| compound | symmetry | functional | result |
|---|---|---|---|
| Tl$_{3}$Ce$_{5}$ | I4/mcm | r2SCAN | Ce 5d orbital occupancy per atom 2.0; occupied Ce 5d band center relative to the Fermi level -1.29 eV; Ce 4f orbital occupancy per atom 1.2; occupied Ce 4f band center relative to the Fermi level -0.42 eV; Tl 6s orbital occupancy per atom 1.3; occupied Tl 6s band center relative to the Fermi level -6.50 eV |
| AlGa$_{6}$La$_{2}$ | P$\bar{3}$m1 | r2SCAN | Ga 4p orbital occupancy per atom 2.0; occupied Ga 4p band center relative to the Fermi level -3.19 eV; Al 3p orbital occupancy per atom 2.0; occupied Al 3p band center relative to the Fermi level -3.72 eV |
| Mg2Pd8Sb | Immm | r2SCAN | Pd 4d orbital occupancy per atom 9.5; occupied Pd 4d band center relative to the Fermi level -2.67 eV; Sb 5s orbital occupancy per atom 1.5; occupied Sb 5s band center relative to the Fermi level -10.37 eV; Sb 5p orbital occupancy per atom 3.2; occupied Sb 5p band center relative to the Fermi level -4.54 eV |
| ordered Hf$_{0.5}$Zr$_{0.5}$P | P$\bar{3}$m1 | r2SCAN | Hf 5d orbital occupancy per atom 3.1; Zr 4d orbital occupancy per atom 3.1; occupied Zr 4d band center relative to the Fermi level -3.29 eV; P 3p orbital occupancy per atom 3.8; occupied P 3p band center relative to the Fermi level -4.04 eV |
| Au$_{2}$Ba$_{8}$Si | Cm | r2SCAN | Ba 5p orbital occupancy per atom 6.0; occupied Ba 5p band center relative to the Fermi level -14.54 eV; Au 5d orbital occupancy per atom 9.8; occupied Au 5d band center relative to the Fermi level -4.58 eV; Si 3p orbital occupancy per atom 4.3; occupied Si 3p band center relative to the Fermi level -1.22 eV |
| PdAuBi | I4mm | r2SCAN | Bi 6p orbital occupancy per atom 3.1; occupied Bi 6p band center relative to the Fermi level -4.06 eV |
| C6H8CdClO3P | C2/c | r2SCAN+rVV10 | Cd 4d orbital occupancy per atom 10; VBM-referenced center of mass of the occupied Cd 4d partial DOS -6.71 eV; H 1s orbital occupancy per atom 0.7; VBM-referenced center of mass of the occupied H 1s partial DOS -5.32 eV; C 2p orbital occupancy per atom 2.9; VBM-referenced center of mass of the occupied C 2p partial DOS -3.93 eV |
| Ag$_{2}$MgLa$_{3}$ | P4/mmm | r2SCAN | La 5d orbital occupancy per atom 2.4; occupied La 5d band center relative to the Fermi level -1.39 eV; La 4f orbital occupancy per atom 0.1; occupied La 4f band center relative to the Fermi level -1.13 eV; Ag 4d orbital occupancy per atom 9.7; occupied Ag 4d band center relative to the Fermi level -5.01 eV |